Simulation summary

We ran r²SCAN on CrB-type tantalum monoboride and found that its worst-axis resistivity scaling figure of merit ρ_0 × λ is 19.3 ×10⁻¹⁶ Ω m². When Y3RuPt2In2Sn (Amm2) is calculated with r²SCAN, the worst-axis resistivity scaling figure of merit ρ_0 × λ is 31.0 ×10⁻¹⁶ Ω m². When MgPtZn (Amm2) is calculated with r²SCAN, the worst-axis resistivity scaling figure of merit ρ_0 × λ is 17.5 ×10⁻¹⁶ Ω m². We ran r²SCAN on CaAcRhZn (Amm2) and found that its worst-axis resistivity scaling figure of merit ρ_0 × λ is 29.2 ×10⁻¹⁶ Ω m². When SrLaPt2Ga2 (P-3m1) is calculated with r²SCAN, the worst-axis resistivity scaling figure of merit ρ_0 × λ is 19.1 ×10⁻¹⁶ Ω m². When ScMgPt6 (P4/mmm) is calculated with r²SCAN, the worst-axis resistivity scaling figure of merit ρ_0 × λ is 9.36 ×10⁻¹⁶ Ω m². When Sr4Zn3Si (Pmm2) is calculated with r²SCAN, the worst-axis resistivity scaling figure of merit ρ_0 × λ is 107 ×10⁻¹⁶ Ω m². When LaBiSb2 (P4/mmm) is calculated with r²SCAN+rVV10, the worst-axis resistivity scaling figure of merit ρ_0 × λ is 11.1 ×10⁻¹⁶ Ω m².